Simulation summary

1. tetragonal TiAl3 [I4/mmm]: OFR2 electronic DOS in a window of about ±0.4 eV centered on the Fermi energy 0.379 states/eV per atom
2. rhombohedral Hf2Mn3Ga [R-3m], substitutional Zr on the Hf site, 1 in every 8 substituted: PBEsol electronic DOS in a window of about ±0.4 eV centered on the Fermi energy 1.116 states/eV per atom
3. cubic CsTaF3 [Pm-3m], in the CsVF3 lattice: r2SCAN+D3(BJ) (remark: doubtful: a missing or small moment may come from starting with too little spin, or none) electronic DOS in a window of about ±0.4 eV centered on the Fermi energy 0.809 states/eV per atom
4. monoclinic ScPdIn2 [C2/m], substitutional Sn on the In site (12-fold site), 1 in every 16 substituted: SOGGA electronic DOS in a window of about ±0.4 eV centered on the Fermi energy 0.572 states/eV per atom